According to r2SCAN, C15 V2Hf has a unit-cell volume of 402.5 Å³ and a number of atoms in the cell of 24.

According to r2SCAN, Sn3TiHf2Ca2O14 (Cc) has a unit-cell volume (88 atoms) of 1082 Å³.